Task: estimate the SCAN result for ZrZnAl2 [P4/mmm] (lattice parameters set to ZrAuAl2 values).
Answer: electronic DOS in a window of about ±0.2 eV centered on the Fermi energy 0.251 states/eV per atom

Q: What does DFT (LDA) give for CuScSn [P63mc]?
A: The electronic DOS in a window of about ±0.2 eV centered on the Fermi energy is 0.202 states/eV per atom.